Computed values

r²SCAN with hybrid band edges predicts that the 4H-SiC–amorphous Sc<sub>0.9</sub>Zr<sub>0.1</sub>O<sub>1.55</sub> interface (remark: a learned potential made the glass; this method failed a lab check: barrier for electrons) has a CBO (Sc<sub>0.9</sub>Zr<sub>0.1</sub>O<sub>1.55</sub> − 4H-SiC) of 0.708 eV.

r²SCAN+rVV10 with HSE06 band edges predicts that the hexagonal NbSi<sub>2</sub> (10-10)/tetragonal AlInP<sub>2</sub> (112) [zincblende (110)] contact (remark: this method failed a lab check: a barrier's change between two metals on one substrate) has an n-type barrier height of 1.11 eV and a p-type barrier height of 1.08 eV.